Computed values

crystal	space group	functional	result
CaLaN	P4/nmm	r²SCAN+rVV10	interband ε2 (3 eV) 4.7; interband ε2 (5 eV) 4.2
CsCd2F6	P-31m	DFT-r2SCAN	interband ε2 (3 eV) 0.01; interband ε2 (5 eV) 0.04
DyGa	Cmcm	DFT-r2SCAN	interband ε2 (3 eV) 10; interband ε2 (5 eV) 12
LaCuZn	C2/m	DFT-r2SCAN	interband ε2 (3 eV) 9.2; interband ε2 (5 eV) 6.4
Y5Mg4Al4	I4/m	DFT-r2SCAN	interband ε2 (3 eV) 11; interband ε2 (5 eV) 6.0
Zr4C2AsS	P-6m2	DFT-r2SCAN	interband ε2 (0.5 eV) 24; interband ε2 (0.75 eV) 20; interband ε2 (1 eV) 24; interband ε2 (1.25 eV) 24; interband ε2 (1.5 eV) 20; interband ε2 (2 eV) 12
LaCoAl2	Cmcm	DFT-r2SCAN	interband ε2 (3 eV) 15; interband ε2 (5 eV) 7.6
TiV5Sn2	P-4m2	DFT-r2SCAN	interband ε2 (0.5 eV) 47; interband ε2 (0.75 eV) 47; interband ε2 (1 eV) 37; interband ε2 (1.25 eV) 31; interband ε2 (1.5 eV) 28; interband ε2 (2 eV) 25
Sc4GaS3	I4/mmm	DFT-r2SCAN	interband ε2 (3 eV) 8.2; interband ε2 (5 eV) 5.1
CaY2Ir2	P4/mbm	DFT-r2SCAN	interband ε2 (0.5 eV) 59; interband ε2 (0.75 eV) 49; interband ε2 (1 eV) 33; interband ε2 (1.25 eV) 28; interband ε2 (1.5 eV) 24; interband ε2 (2 eV) 19
Mg2CuAu4	I4/mmm	DFT-r2SCAN	interband ε2 (0.5 eV) 125; interband ε2 (0.75 eV) 72; interband ε2 (1 eV) 41; interband ε2 (1.25 eV) 22; interband ε2 (1.5 eV) 17; interband ε2 (2 eV) 12
Mg8RuSn2	Immm	DFT-r2SCAN	interband ε2 (0.5 eV) 44; interband ε2 (0.75 eV) 27; interband ε2 (1 eV) 22; interband ε2 (1.25 eV) 21; interband ε2 (1.5 eV) 25; interband ε2 (2 eV) 35
NiPdPtCu	P4mm	DFT-r2SCAN	interband ε2 (3 eV) 12; interband ε2 (5 eV) 5.2
Ni2FeAl	I4/mmm	DFT-r2SCAN	interband ε2 (3 eV) 12; interband ε2 (5 eV) 6.3
LaV2Ir2	I4/mmm	DFT-r2SCAN	interband ε2 (3 eV) 14; interband ε2 (5 eV) 14
Pt4GeSi3	Pm	DFT-r2SCAN	interband ε2 (3 eV) 19; interband ε2 (5 eV) 11
AgAuO2	I4122	DFT-r2SCAN	interband ε2 (3 eV) 4.2; interband ε2 (5 eV) 4.9
SrPt3Ga4	P4/mmm	DFT-r2SCAN	interband ε2 (0.5 eV) 87; interband ε2 (0.75 eV) 57; interband ε2 (1 eV) 33; interband ε2 (1.25 eV) 22; interband ε2 (1.5 eV) 19; interband ε2 (2 eV) 11
Mg2GaGe	P21/m	DFT-r2SCAN	interband ε2 (3 eV) 33; interband ε2 (5 eV) 5.7
PdPt2Cu5	I4/mmm	DFT-r2SCAN	interband ε2 (0.5 eV) 37; interband ε2 (0.75 eV) 41; interband ε2 (1 eV) 38; interband ε2 (1.25 eV) 33; interband ε2 (1.5 eV) 28; interband ε2 (2 eV) 18
Y2Cu5Ga3	Ibam	DFT-r2SCAN	interband ε2 (0.5 eV) 136; interband ε2 (0.75 eV) 57; interband ε2 (1 eV) 31; interband ε2 (1.25 eV) 21; interband ε2 (1.5 eV) 15; interband ε2 (2 eV) 6.9
Ti3Co2Ag	P4/mmm	DFT-r2SCAN	interband ε2 (3 eV) 23; interband ε2 (5 eV) 9.7
Nb3Au	Cmmm	DFT-r2SCAN	interband ε2 (3 eV) 17; interband ε2 (5 eV) 14
Sc4AgZn3	P4/mmm	DFT-r2SCAN	interband ε2 (3 eV) 9.9; interband ε2 (5 eV) 7.8
V5W11	P4/mmm	DFT-r2SCAN	interband ε2 (0.5 eV) 43; interband ε2 (0.75 eV) 32; interband ε2 (1 eV) 32; interband ε2 (1.25 eV) 34; interband ε2 (1.5 eV) 30; interband ε2 (2 eV) 24
Ag3Te	I4/mmm	DFT-r2SCAN	interband ε2 (3 eV) 12; interband ε2 (5 eV) 6.7
RuAu5Zn6	Cmmm	DFT-r2SCAN	interband ε2 (3 eV) 12; interband ε2 (5 eV) 6.7
hcp rhenium	-	DFT-r2SCAN	interband ε2 (3 eV) 22; interband ε2 (5 eV) 21
Ti5Ru4In	P4/mmm	DFT-r2SCAN	interband ε2 (3 eV) 25; interband ε2 (5 eV) 13
Ni2GaGe3	C2221	DFT-r2SCAN	interband ε2 (3 eV) 19; interband ε2 (5 eV) 12
Ta3Rh3Pd2	Pmmm	DFT-r2SCAN	interband ε2 (3 eV) 20; interband ε2 (5 eV) 13
Ba3Cu4P4	P-3m1	DFT-r2SCAN	interband ε2 (3 eV) 6.9; interband ε2 (5 eV) 8.0